At the r²SCAN level, Cu2IrNi in No. 12 shows a distance to the convex hull of 70 meV per atom, an atomisation energy per atom of 4.83 eV per atom, a DOS(EF) of 0.76 per eV per atom, a bare Sommerfeld coefficient of 7.20 mJ/(mol K²), a density of 13.06 g/cm^3 and a SOC-corrected formation energy of 0.047 eV per atom.
According to r²SCAN, InMgBa in No. 12 has a distance to the convex hull of 43 meV per atom, an atomisation energy per atom of 2.45 eV per atom, a DOS(EF) of 0.81 per eV per atom, a bare Sommerfeld coefficient of 5.70 mJ/(mol K²) and a density of 4.52 g/cm^3.
At the r²SCAN level, CoPaON in P4/mmm shows a distance to the convex hull of 692 meV per atom, an atomisation energy per atom of 6.26 eV per atom, a DOS(EF) of 0.55 per eV per atom, a bare Sommerfeld coefficient of 5.20 mJ/(mol K²), a density of 10.4 g/cm^3 and a SOC-corrected formation energy of -1.589 eV per atom.
According to r²SCAN, In2La2Ba in No. 127 has a distance to the convex hull of 43 meV per atom, an atomisation energy per atom of 3.45 eV per atom, a DOS(EF) of 1.06 per eV per atom, a bare Sommerfeld coefficient of 12.50 mJ/(mol K²) and a density of 6.26 g/cm^3.
At the r2SCAN+rVV10 level, CsIr2Sb2 in I4/mmm shows a distance to the convex hull of 11 meV per atom, an atomisation energy per atom of 4.68 eV per atom, a DOS(EF) of 0.29 per eV per atom, a bare Sommerfeld coefficient of 3.35 mJ/(mol K²), a density of 9.26 g/cm^3 and a SOC-corrected formation energy of -0.346 eV per atom.
According to r²SCAN, CuAg3Sb3Se8 in No. 166 has a distance to the convex hull of 66 meV per atom, an atomisation energy per atom of 2.85 eV per atom, a DOS(EF) of 0.37 per eV per atom, a bare Sommerfeld coefficient of 12.9 mJ/(mol K²), a density of 6.49 g/cm^3 and a SOC-corrected formation energy of -0.150 eV per atom.
At the r²SCAN level, MoNbC in No. 43 shows a distance to the convex hull of 85 meV per atom, an atomisation energy per atom of 6.92 eV per atom, a DOS(EF) of 0.46 per eV per atom, a bare Sommerfeld coefficient of 3.24 mJ/(mol K²) and a density of 8.46 g/cm^3.
According to r²SCAN, CoMgLa2Ba in No. 123 has a distance to the convex hull of 122 meV per atom, an atomisation energy per atom of 3.22 eV per atom, a DOS(EF) of 0.78 per eV per atom, a bare Sommerfeld coefficient of 9.20 mJ/(mol K²) and a density of 5.16 g/cm^3.
At the r2SCAN+rVV10 level, BiRa6Br8 in No. 148 shows a distance to the convex hull of 88 meV per atom, an atomisation energy per atom of 3.73 eV per atom, a DOS(EF) of 0.37 per eV per atom, a bare Sommerfeld coefficient of 12.9 mJ/(mol K²), a density of 5.67 g/cm^3 and a SOC-corrected formation energy of -2.095 eV per atom.
At the r²SCAN level, Y3Ca5S8 in No. 166 shows a distance to the convex hull of 18 meV per atom, an atomisation energy per atom of 5.27 eV per atom, a DOS(EF) of 0.31 per eV per atom, a bare Sommerfeld coefficient of 11.5 mJ/(mol K²) and a density of 3.40 g/cm^3.
At the r2SCAN+rVV10 level, Bi3CaSe6 in No. 11 shows a distance to the convex hull of 87 meV per atom, an atomisation energy per atom of 3.32 eV per atom, a DOS(EF) of 0.38 per eV per atom, a bare Sommerfeld coefficient of 9.0 mJ/(mol K²), a density of 6.68 g/cm^3 and a SOC-corrected formation energy of -0.630 eV per atom.
According to r²SCAN, Sc4TeS2 in No. 63 has a distance to the convex hull of 26 meV per atom, an atomisation energy per atom of 5.06 eV per atom, a DOS(EF) of 0.60 per eV per atom, a bare Sommerfeld coefficient of 9.80 mJ/(mol K²), a density of 4.32 g/cm^3 and a SOC-corrected formation energy of -1.583 eV per atom.
According to r²SCAN, SrCa2Ga2Al2 in R-3m has a distance to the convex hull of 82 meV per atom, an atomisation energy per atom of 3.06 eV per atom, a DOS(EF) of 0.48 per eV per atom, a bare Sommerfeld coefficient of 7.91 mJ/(mol K²) and a density of 3.30 g/cm^3.
At the r2SCAN+rVV10 level, TlBa3Br in No. 11 shows a distance to the convex hull of 12 meV per atom, an atomisation energy per atom of 3.11 eV per atom, a DOS(EF) of 0.50 per eV per atom, a bare Sommerfeld coefficient of 5.90 mJ/(mol K²), a density of 5.32 g/cm^3 and a SOC-corrected formation energy of -1.034 eV per atom.
According to r²SCAN, LaCu4Au in F-43m has a distance to the convex hull of 46 meV per atom, an atomisation energy per atom of 4.09 eV per atom, a DOS(EF) of 0.40 per eV per atom, a bare Sommerfeld coefficient of 5.70 mJ/(mol K²), a density of 10.33 g/cm^3 and a SOC-corrected formation energy of -0.270 eV per atom.
According to r²SCAN, U2RhKS4 in No. 63 has a distance to the convex hull of 46 meV per atom, an atomisation energy per atom of 5.21 eV per atom, a DOS(EF) of 0.43 per eV per atom, a bare Sommerfeld coefficient of 8.16 mJ/(mol K²), a density of 6.70 g/cm^3 and a SOC-corrected formation energy of -1.569 eV per atom.
At the r2SCAN+rVV10 level, Sn3Te3Se in No. 11 shows a distance to the convex hull of 54 meV per atom, an atomisation energy per atom of 3.20 eV per atom, a DOS(EF) of 0.38 per eV per atom, a bare Sommerfeld coefficient of 6.30 mJ/(mol K²), a density of 6.28 g/cm^3 and a SOC-corrected formation energy of -0.245 eV per atom.
According to r2SCAN+rVV10, Bi3Pd2 in No. 167 has a distance to the convex hull of 59 meV per atom, an atomisation energy per atom of 3.50 eV per atom, a DOS(EF) of 0.50 per eV per atom, a bare Sommerfeld coefficient of 5.90 mJ/(mol K²), a density of 11.12 g/cm^3 and a SOC-corrected formation energy of -0.156 eV per atom.
According to r²SCAN, GaZnHf in No. 194 has a distance to the convex hull of 17 meV per atom, an atomisation energy per atom of 4.00 eV per atom, a DOS(EF) of 0.31 per eV per atom, a bare Sommerfeld coefficient of 2.22 mJ/(mol K²), a density of 10.48 g/cm^3 and a SOC-corrected formation energy of -0.440 eV per atom.
According to r²SCAN, Rh6MnTa in No. 123 has a distance to the convex hull of 7 meV per atom, an atomisation energy per atom of 5.91 eV per atom, a DOS(EF) of 0.78 per eV per atom, a bare Sommerfeld coefficient of 14.80 mJ/(mol K²), a density of 12.54 g/cm^3 and a SOC-corrected formation energy of -0.430 eV per atom.
According to r²SCAN, InPtU in No. 189 has a distance to the convex hull of 0.0 meV per atom, an atomisation energy per atom of 5.27 eV per atom, a DOS(EF) of 0.71 per eV per atom, a bare Sommerfeld coefficient of 5.04 mJ/(mol K²), a density of 13.62 g/cm^3 and a SOC-corrected formation energy of -0.749 eV per atom.
At the r²SCAN level, Sn2NiCo in No. 10 shows a distance to the convex hull of 39 meV per atom, an atomisation energy per atom of 4.04 eV per atom, a DOS(EF) of 0.44 per eV per atom, a bare Sommerfeld coefficient of 4.16 mJ/(mol K²), a density of 8.68 g/cm^3 and a SOC-corrected formation energy of -0.064 eV per atom.
At the r2SCAN+U level, IrSnFeO6 in No. 163 shows a distance to the convex hull of 151 meV per atom, a DOS(EF) of 0.25 per eV per atom, a bare Sommerfeld coefficient of 5.31 mJ/(mol K²), a density of 7.73 g/cm^3 and a SOC-corrected formation energy of -1.353 eV per atom.
According to r²SCAN, Pd8Te2S in No. 12 has a distance to the convex hull of 82 meV per atom, an atomisation energy per atom of 3.87 eV per atom, a DOS(EF) of 0.48 per eV per atom, a bare Sommerfeld coefficient of 12.5 mJ/(mol K²), a density of 10.26 g/cm^3 and a SOC-corrected formation energy of -0.202 eV per atom.